First-principles data

r2SCAN+U run on strontium manganese oxide Sr4Mn3O10 (Cmce) finished: magnetic moment per formula unit = 0.00 μB